formula; symmetry; theory; remark; result
ordered PbSnTe0.5S0.5Se; Pm; r2SCAN; -; "unit cell volume (8 atoms) 239.5 Å³; volume per atom 29.94 Å³"
Ag2Bi2O3; I4/mmm; r²SCAN+rVV10; -; unit cell volume (Z = 2) 253.4 Å³
GeSi7; P-4m2; LDA; -; "cell volume V 160.3 Å³; number of formula units Z 1"
W2Re2S5Se3; P3m1; PBE+D3(BJ); -; "volume of the unit cell 218.9 Å³; number of formula units Z 1"
B1 SSc; -; PBEsol; -; conventional cell volume (Z = 4) 136.8 Å³
AsLaRh; I41md; r2SCAN; -; "volume of the unit cell (Z = 4) 264.1 Å³; volume per atom 22.01 Å³"
C38H30CuN4O4; P-1; r²SCAN+rVV10; -; "unit-cell volume 706.9 Å³; number of atoms in the cell 77; volume per atom 9.180 Å³"
AgInSb2; P-6m2; SCAN; -; volume of the unit cell (8 atoms) 207.7 Å³
GeInSi; P-3m1; r2SCAN; -; "cell volume V 1843 Å³; number of atoms in the cell 78; volume per atom 23.63 Å³"
CdCN2; C2/m; r2SCAN; -; "cell volume V 106.5 Å³; number of atoms in the cell 8"
CdMgTe2; I-42d; r²SCAN+rVV10; -; "volume of the unit cell 544.3 Å³; number of formula units Z 4"
H8O12P2Zn3; P21/c; r²SCAN+rVV10; -; "unit-cell volume 424.6 Å³; number of atoms in the cell 50"
SrTaO2; C2/m; vdW-DF-C09; -; "conventional cell volume 104.4 Å³; number of atoms in the cell 8"
Ca2P; R-3m; PET-MAD-S 1.6 (machine-learned potential); -; "cell volume V (hexagonal axes) 313.6 Å³; number of formula units Z 3"
BaPdSn; P21/c; r2SCAN; -; unit cell volume (Z = 4) 351.4 Å³
AlGa2P3; Cmc21; r2SCAN; -; "conventional cell volume 488.9 Å³; number of atoms in the cell 24"
La2NiSn3; Pmm2; BEEF-vdW; -; "unit-cell volume (Z = 1) 165.9 Å³; volume per atom 27.64 Å³"
AuLi3S2; Ibam; r2SCAN; -; "unit-cell volume 410.4 Å³; number of atoms in the cell 24"
Ge3Si; C2/m; PBEsol; -; "cell volume V 709.8 Å³; number of formula units Z 8"
AgAu2CuSc2; I4/mmm; HISS; -; unit-cell volume (24 atoms) 423.8 Å³
FeTa3; Pm-3n; r²SCAN+rVV10; -; "unit-cell volume 127.5 Å³; number of atoms in the cell 8; volume per atom 15.94 Å³"
HgIn4P4Te; R3m; r2SCAN; -; "cell volume (hexagonal axes) 821.8 Å³; number of formula units Z 3"
GeKPuS3; P21/m; r²SCAN+rVV10; -; unit cell volume (12 atoms) 327.1 Å³
CdLi2SiTe4; I-42m; r²SCAN0; -; "volume of the conventional unit cell 482.8 Å³; number of atoms in the cell 16"
CaMnCl6; R-3; TPSSh; -; "volume of the unit cell (hexagonal axes) 598.5 Å³; number of atoms in the cell 24"
BiLi8O12Pb2Tl; P2; r2SCAN; -; "volume of the unit cell 257.0 Å³; number of atoms in the cell 24"
Sn3Zn; I4/mmm; HSE06; doubtful: it relaxed to a cell whose proportions differ from the given one's by over 8%; cell volume V (8 atoms) 198.5 Å³
Cu2NiSn4; C2/m; LDA; -; unit cell volume (14 atoms) 253.2 Å³
KO24P6RbSn8; R3; PBEsol; -; "volume of the unit cell (hexagonal axes) 1885 Å³; number of formula units Z 3; volume per atom 15.71 Å³"
ordered InSbSe0.5Te2.5; Cm; PBE; -; unit cell volume (20 atoms) 670.8 Å³
Ga29Mn6; P-1; r2SCAN; -; volume of the conventional unit cell (70 atoms) 1166 Å³
K3Cu2F7; Immm; HSE06; -; "unit cell volume 355.2 Å³; number of formula units Z 2; volume per atom 14.80 Å³"